{"formula": "In2Al2PSb3", "sg": "R3m", "xc": "vdW-DF-C09", "V/N [Å3/atom]": 30.0}